compound	symmetry	theory	formation energy [eV/atom]
Ba1 Ca1 H2 O8 P2	P2₁/c, monoclinic	r2SCAN	-2.60
Fe1 O4 Rh1 Zn1	Imma, orthorhombic	r2SCAN+U	-1.48